## tetragonal Ir-Cu-Al compound Ir3CuAl4 (I4/mmm, No. 139), I4/mmm order with 42% unlike pairs
SevenNet-0 (machine-learned potential) results
energy relative to the P4/mmm ordering: -6.334 meV/atom